DFT results

Q: What does r2SCAN+rVV10 give for K2CdZnAs2 (Ibam)?
A: The cell volume is 607.4 Å³ and the number of atoms in the cell is 24.

Q: What does PBEsol give for AlTiTa$_2$N$_2$ (P4/nmm)?
A: The unit-cell volume is 146.8 Å³ and the number of atoms in the cell is 12.

Q: What does r2SCAN+rVV10 give for C$_{18}$H$_{20}$O$_4$ (P$\bar{1}$)?
A: The unit cell volume (42 atoms) is 348.6 Å³.

Q: What does r²SCAN give for GaTi$_4$C$_2$P (P$\bar{6}$m2)?
A: The unit cell volume (8 atoms) is 105.0 Å³ and the volume per atom is 13.13 Å³.

Task: estimate the PBEsol result for Ag$_5$Sc (C2/m).
Answer: cell volume (12 atoms) 207.0 Å³ and volume per atom 17.25 Å³

Q: What does MACE-MPA-0 (machine-learned potential) give for Rb₃LiAg₂BiSb (Pm, no. 6) (remark: doubtful: it relaxed to a cell whose proportions differ from the given one's by over 8%)?
A: The unit cell volume (Z = 1) is 292.1 Å³.

Task: estimate the MACE-MPA-0 (machine-learned potential) result for Sn$_6$Cu$_5$Pt (C2/m).
Answer: volume of the unit cell 471.8 Å³ and number of formula units Z 2

Q: What does r²SCAN give for Ga$_2$ZnGeAs$_4$ (I$\bar{4}$2m)?
A: The volume of the unit cell (16 atoms) is 362.7 Å³.

Q: What does r²SCAN give for Al$_2$Ni$_2$Cu$_3$Ag (Pmm2)?
A: The unit cell volume (Z = 1) is 99.66 Å³.

Q: What does GFN1-xTB (tight binding) give for C (R$\bar{3}$m)?
A: The unit-cell volume (hexagonal axes) is 103.3 Å³ and the number of atoms in the cell is 12.

Q: What does HSE06 give for Ca2ScNbO6 (R-3)?
A: The unit-cell volume (hexagonal axes, Z = 3) is 369.3 Å³ and the volume per atom is 12.31 Å³.

Task: estimate the AM05 result for ZnTe (F-43m).
Answer: unit cell volume (Z = 4) 225.7 Å³ and volume per atom 28.22 Å³

Q: What does r2SCAN+U give for CoGaNbO₆ (P1̄)?
A: The volume of the unit cell is 709.9 Å³ and the number of formula units Z is 8.

Q: What does HISS give for BiSbNb2O8 (Cm)?
A: The unit cell volume is 331.9 Å³, the number of atoms in the cell is 24 and the volume per atom is 13.83 Å³.

Task: estimate the PBEsol result for Ta$_2$Ca$_3$O$_8$ (C2/m) (remark: doubtful: two programs disagree under PBEsol).
Answer: unit cell volume (26 atoms) 374.4 Å³ and volume per atom 14.40 Å³

Q: What does PBEsol give for Nb$_6$TaN$_7$ (R$\bar{3}$)?
A: The unit-cell volume (hexagonal axes) is 441.7 Å³ and the number of formula units Z is 3.